At the r²SCAN+U level, scheelite-type UGeO4 shows a cell volume of 293.8 Å³ and a number of formula units Z of 4.
According to MACE-MPA-0 (machine-learned potential), Zr3Si3N8 (space group C2) has a cell volume (Z = 2) of 340.7 Å³.
At the optB88-vdW level, β-SeO2 (space group Pmc21) shows a cell volume (Z = 4) of 172.1 Å³.
At the M06-SX level, B2 CoAl shows a cell volume of 22.02 Å³ and a number of atoms in the cell of 2.
According to r²SCAN+rVV10, SrLaCrS4 (space group I4mm, no. 107) has a cell volume of 310.7 Å³, a number of formula units Z of 2 and a volume per atom of 22.19 Å³.
At the r²SCAN+D3(BJ) level, Ni2PTe2 (space group P63/mmc, no. 194) shows a cell volume (10 atoms) of 192.6 Å³.
At the PBEsol level, Co4NiAl5 (space group P4/mmm) shows a cell volume of 113.6 Å³, a number of formula units Z of 1 and a volume per atom of 11.36 Å³.
At the SevenNet-0 (machine-learned potential) level, NaAgH2F4 (space group C2/m, no. 12) shows a cell volume of 214.1 Å³ and a number of formula units Z of 2.